DFT results

According to GGA-PBE, ordered Cs₀.₂₅Na₀.₇₅F in Pm3̄m, No. 221 (remark: doubtful: the cell and its end members may not have kept one structure) has an energy of mixing from CsF and NaF in the Fm-3m structure of 230.3 meV/atom.